{"compound": "MgTi2Ir2", "space_group": "P4/mbm", "system": "(100) surface, 11.1 Å film", "method": "r2SCAN", "DOS within ~0.2 eV of EF [states/eV per atom]": 0.737}
{"compound": "NaSi₂N₃", "space_group": "Cmc2₁", "method": "HSE06", "calculated E_gap [eV]": 5.81}
{"compound": "TlLiS", "space_group": "P4/nmm", "method": "r2SCAN+rVV10", "shortest Li–S bond length [Å]": 2.43, "shortest Tl–S bond length [Å]": 3.12}
{"compound": "HfScNaO₄", "space_group": "Pmc2₁", "method": "r2SCAN", "formation energy [eV atom⁻¹]": -3.40}
{"compound": "chalcopyrite AgInSe2", "space_group": "I-42d", "method": "r2SCAN", "modulus of elasticity in shear [GPa]": 14, "elastic modulus [GPa]": 37}
{"compound": "Cr₂NiO₇", "space_group": "P2₁/c", "system": "temperature: 300", "method": "r2SCAN+U", "remark": "without scattering by spins", "maximum directional κL at room temperature from the r2SCAN+U phonon Boltzmann transport equation [W m-1 K-1]": 2.02, "BTE-calculated LTC along the a axis at room temperature using r2SCAN+U [W m-1 K-1]": 2.02, "lattice contribution to the thermal conductivity along b at room temperature (Peierls–Boltzmann equation, r2SCAN with a Hubbard U correction) [W m-1 K-1]": 1.33, "c-axis lattice thermal conductivity at room temperature from the Boltzmann transport equation with r2SCAN+U [W m-1 K-1]": 1.72}
{"compound": "SrRh2", "space_group": "P63/mmc", "method": "r2SCAN", "ε″ (interband, 3 eV)": 13, "ε″ (interband, 5 eV)": 5.6}
{"compound": "Zr₂Te₃F₂", "space_group": "P1̄", "method": "r2SCAN+rVV10", "density ρ [g/cc]": 5.63, "formation energy with respect to competing phases [meV/atom]": 58, "atomization energy per atom [eV atom⁻¹]": 5.12, "density of states at the Fermi energy [per eV per atom]": 0.12}
{"compound": "PtCuNaO₄", "space_group": "Imma", "method": "r2SCAN", "hole eff. mass (a direction) [m0]": 0.81, "effective hole mass along the crystallographic c axis [m0]": 4.6, "hole effective mass along the b axis [m0]": 4.8}
{"compound": "chalcostibite CuSbS₂", "space_group": "Pnma", "method": "r2SCAN", "modulus of elasticity in shear [GPa]": 29, "elastic modulus [GPa]": 72}
{"compound": "YC₂", "space_group": "C2/m", "method": "r2SCAN", "intraband plasma frequency [eV]": 3.06, "RMS Fermi velocity [×10⁵ m/s]": 7.44, "ρλ [×10⁻¹⁶ Ω m²]": 40.7, "min. plasma freq. [eV]": 1.93, "largest principal value of ωp [eV]": 4.54, "ρλ product along the best axis [×10⁻¹⁶ Ω m²]": 19.9}
{"compound": "C₉H₁₀BF₃N₃P", "space_group": "P2₁", "method": "r2SCAN+rVV10", "band gap pressure coefficient [meV/GPa]": -195, "calculated hydrostatic deformation potential of the gap (dE_g/dlnV) [eV]": 2.26, "calculated direct-gap volume deformation potential aV [eV]": 2.16, "bulk modulus [GPa]": 11.6}